Simulation summary

CsK2Br3 [I4/mmm, no. 139] | DFT-r2SCAN | energy relative to the P-3m1 phase 21.74 meV/atom